| Compound | Space group | Case | Method | Result |
|---|---|---|---|---|
| VSn$_2$Se$_6$ | C2/m | freestanding sheet, number of layers: 1 | PBEsol+DMFT | linear specific heat coefficient γ 44.838 mJ/(mol K²) |
| ZnSiP | C2/m | - | DFT (r2SCAN) | heat capacity at constant volume (50 K) 16.2 J/(mol K); heat capacity at constant volume (100 K) 33.3 J/(mol K); heat capacity at constant volume (200 K) 55.2 J/(mol K); heat capacity at constant volume (298 K) 64.5 J/(mol K); heat capacity at constant volume (600 K) 72.0 J/(mol K); heat capacity at constant volume (1000 K) 73.8 J/(mol K) |
| Co8Al3B | P422 | - | PBEsol+DMFT | linear specific heat coefficient γ 132.8 mJ/(mol K²) |
| B2 RuHf | Pm-3m | - | DFT (r2SCAN) | average linear thermal expansion coefficient at 300 K 6.121 10⁻⁶/K; macroscopic Grüneisen parameter at 300 K 1.646; heat capacity at 300 K under constant pressure 48.10 J/(mol K); 298.15 K entropy 66.76 J/(mol K) |